Simulation summary

Formula	Symmetry	Functional	ΔE relative to P4/nmm [meV/atom]
cubic TiNiCu$_2$	No. 216	MACE-MPA-0 (machine-learned potential)	11.67